Simulation summary

rhombohedral antimony(III) telluride, holes by HSE06 + spin-orbit coupling -> maximum PF/τ at 600 K 40 ×10¹⁰ W/(m K² s), maximum PF/τ at 900 K 61 ×10¹⁰ W/(m K² s)
tetragonal CuMnO$_{6}$W (space group P4$_{2}$nm) by r²SCAN -> Neel temperature 125 K, T$_{MFA}$ 191 K, paramagnetic Curie temperature θ$_{p}$ -67 K, fastest spin-wave speed 12 km/s
Rb2LiYBr6 elpasolite by r2SCAN+rVV10 -> E$_{f}$ -2.03 eV atom⁻¹
hexagonal KPZn (space group P-6m2), (11-20) facet, 6.0 Å film by PET-OMat-S (machine-learned potential) -> surface energy σ 0.48 J/m2
tetragonal CuInPt$_{2}$ (space group P4/mmm) by r²SCAN -> mean imaginary dielectric constant ε₂ due to interband transitions at wavelengths of 800 to 2500 nm 46
orthorhombic FeO$_{5}$Sr$_{2}$Tl (space group Cmc2$_{1}$) by r2SCAN+U shifted to the HSE06 gap -> refractive index extrapolated to infinite wavelength 2.10, electronic dielectric constant 4.42, RI at 589 nm 2.20, birefringence Δn at long wavelengths 0.099, optical birefringence at 589 nm 0.105, direct-transition absorption onset at α = 1 × 10⁴ cm⁻¹ 2.95 eV
rhombohedral BiHfTe (space group R-3m), sheet, 3 layers by mBEEF -> density of states within about 0.2 eV of the Fermi energy 0.434 states/eV per atom
TaCr2B6 (space group P6/mmm) by r²SCAN -> DOS at E$_{F}$ with SOC 0.23 per eV per atom, binding energy per atom relative to free atoms (SOC included) 6.21 eV atom⁻¹
orthorhombic Cu$_{2}$HfZn$_{10}$ (space group Fmmm) by r²SCAN -> interband contribution to ε$_{2}$ at 3 eV 22, interband contribution to ε$_{2}$ at 5 eV 6.3
rhombohedral Al$_{6}$GaP$_{7}$ (space group R3m) by LDA -> calculated minimum direct band gap 2.133 eV
orthorhombic ordered Ba$_{0.75}$Ca$_{0.25}$Te (space group Cmmm) by r2SCAN + spin-orbit coupling -> spin-orbit-induced spin splitting in the valence band 0.00 meV, valence-band spin-splitting strength α$_{v}$ 0.00 eV Å, energy separation of the spin-split conduction bands 0.00 meV, CB spin-splitting coefficient α 0.00 eV Å
CaPd(CO3)2 (space group R-3), at 600 K by r²SCAN -> lattice thermal conductivity (κ$_{l}$) along [100] 2.8 W/(m K), lattice thermal conductivity along the b axis 2.8 W/(m K), LTC along the c-axis 2.4 W/(m K)